Formula; Symmetry; Functional; VB1–VB2 splitting in the spin channel of the VBM [eV]
Mn3S4; P-1; r²SCAN; 0.21